First-principles data

r2SCAN meta-GGA run on LiZrSe2 in No. 227 finished: transparency bandwidth above the lowest plasmon energy = 0.74 eV, energy width of the hyperbolic regime = 0.00 eV, C*_ab = 16, L* = 52, CIE a* = -10, CIELAB yellow-blue coordinate b* = -12
r2SCAN meta-GGA run on Na4NbO4 in No. 13 finished: transparency bandwidth above the lowest plasmon energy = 2.95 eV, energy width of the hyperbolic regime = 1.40 eV, C*_ab = 10, L* = 27, CIE a* = 7, CIELAB yellow-blue coordinate b* = -7
r2SCAN meta-GGA run on TlCdO2 in No. 123 finished: transparency bandwidth above the lowest plasmon energy = 0.00 eV, energy width of the hyperbolic regime = 0.00 eV, C*_ab = 16, L* = 46, CIE a* = 14, CIELAB yellow-blue coordinate b* = -9
r2SCAN meta-GGA run on BaSr2Hf6N9 in No. 164 finished: transparency bandwidth above the lowest plasmon energy = 0.00 eV, energy width of the hyperbolic regime = 0.00 eV, C*_ab = 29, L* = 34, CIE a* = 18, CIELAB yellow-blue coordinate b* = -23